First-principles data

Task: estimate the G0W0@r2SCAN result for Tl2Ti4O9 (C2/m).
Answer: computed E_g,dir − E_g (G0W0, no excitonic effects) 0.03 eV